Calculated properties

(1 0 0) SrMgHfPt2 surface (I-4m2, no. 119), 4.3-Å-thick slab by TM → work function 3.09 eV
(1 1 0) Nb4FeP surface (P4/mcc, no. 124), 1.5 Nb (out of 2 Nb) termination above Nb by r2SCAN → work function 3.59 eV
Zr6CO (P-31c), (0001) surface, ending in half a plane of O over 3 Zr by r2SCAN → work function 4.06 eV
(1 0 1) LaPd4Sn2 surface (I4/mcm, no. 140), 14.6-Å-thick slab by PBEsol → work function 4.14 eV
Nb3W4Mo4, slab cut parallel to the (100) plane, thickness t ≈ 14 Å (ordered-cell indices) by HSE06 → work function 4.37 eV
(1 0 0) Nb4CoSi surface (P4/mcc, no. 124), nonmagnetic calculation by PBEsol → work function 4.33 eV
Zr5CuSb3 (P63/mcm), (10-10) surface by r2SCAN → work function 4.11 eV
Sr2AgZn (Amm2), (010) surface, 9.1 Å film by PBEsol → work function 2.95 eV
(0001) Zr5Sn3N surface (P63/mcm, no. 193), Zr3Sn3 termination above Zr2N by r2SCAN → work function 4.24 eV
(0 0 1) CuGa2S4 surface (P-42m, no. 111), 2 S termination above 2 Ga by r2SCAN → work function 6.39 eV
(1 1 0) TiNi4 surface (I4/m, no. 87), 7.9-Å-thick slab by WC → work function 4.23 eV
(0 0 1) Y4PtS2 surface (Cmcm, no. 63), a half layer of YPt termination above Y by r2SCAN → work function 3.33 eV
NbPt8 (I4/mmm), (001) surface, 5.9 Å film by rMS-RPBEl → work function 5.16 eV
(0 1 0) HfTa2As surface (Cmcm, no. 63) by r2SCAN → work function 3.30 eV
(2 1 1) B2 FeCo surface (Pm-3m, no. 221) by r2SCAN → work function 4.22 eV
Ti3BN (Cmcm), (130) surface by PBEsol → work function 4.00 eV